PBEsol gives WLi4O4 (I4/m) a conventional cell volume (Z = 2) of 181.7 Å³ and a volume per atom of 10.10 Å³. r2SCAN gives Zr7Hf8BiO32 (P1) a conventional cell volume (Z = 2) of 1134 Å³ and a volume per atom of 11.81 Å³. r2SCAN predicts that RuC2 (Pmmn) has a conventional cell volume (Z = 2) of 57.45 Å³ and a volume per atom of 9.575 Å³. CHGNet 0.3.0 (machine-learned potential) predicts that V2LaPbO5 (P4/mmm) has a conventional cell volume (Z = 1) of 127.0 Å³. PET-OMat-S+D3(BJ) (machine-learned potential) gives ZrLi2N2 (P-3m1) a conventional cell volume (5 atoms) of 49.17 Å³. PBE predicts that C15 Ni2Pu has a conventional cell volume of 362.6 Å³ and a number of formula units Z of 8. rev-vdW-DF2 predicts that ordered WS0.5Se0.5Te (P3m1) has a conventional cell volume (6 atoms) of 133.3 Å³ and a volume per atom of 22.21 Å³. r2SCAN predicts that BeK2SiS4 (C2) has a conventional cell volume of 390.7 Å³ and a number of atoms in the cell of 16. r2SCAN gives Pd2EuAs2 (I4/mmm) a conventional cell volume (10 atoms) of 193.2 Å³ and a volume per atom of 19.32 Å³. PET-OMAD-S (machine-learned potential) gives Al5In3P4As2Sb2 (Cm) a conventional cell volume of 795.7 Å³, a number of formula units Z of 2 and a volume per atom of 24.87 Å³. PBEsol predicts that LiNa3Te2 (Pn-3m) has a conventional cell volume of 357.4 Å³, a number of formula units Z of 2 and a volume per atom of 29.78 Å³. SevenNet-0 (machine-learned potential) predicts that PuP (Fm-3m) has a conventional cell volume (8 atoms) of 182.4 Å³. r2SCAN predicts that Al3Ga2IrTh3 (P-62m) has a conventional cell volume of 195.7 Å³ and a number of atoms in the cell of 9. HSE06 gives hexagonal Co2Ge (P63/mmc) a conventional cell volume (Z = 2) of 65.86 Å³. PBE+D3(BJ) gives CuSbPI (P3m1) a conventional cell volume (Z = 1) of 92.98 Å³ and a volume per atom of 23.24 Å³. r2SCAN gives NiMnGe (R3m) a conventional cell volume (hexagonal axes) of 374.8 Å³ and a number of formula units Z of 9. PET-OMAD-S (machine-learned potential) predicts that rocksalt KBr has a conventional cell volume of 280.9 Å³ and a number of atoms in the cell of 8. r2SCAN predicts that Ba3Y2O6 (Cmce) has a conventional cell volume (44 atoms) of 823.2 Å³. r2SCAN gives Y6In3O (Cmc21) a conventional cell volume (Z = 4) of 1094 Å³. PBEsol predicts that Ba2N (R-3m) has a conventional cell volume (hexagonal axes) of 302.7 Å³ and a number of atoms in the cell of 9. r2SCAN+rVV10 gives Y4Te3Se4 (C2/m) a conventional cell volume (Z = 2) of 651.2 Å³. r2SCAN predicts that Ru3MgSc4 (P4/mmm) has a conventional cell volume of 145.8 Å³, a number of formula units Z of 1 and a volume per atom of 18.23 Å³. PET-OMAD-S (machine-learned potential) predicts that ordered Al0.25In0.75As0.25Sb0.75 (Amm2) has a conventional cell volume of 503.4 Å³ and a number of atoms in the cell of 16. r2SCAN gives Ni2MgY2 (P4/mbm) a conventional cell volume of 202.0 Å³ and a number of formula units Z of 2.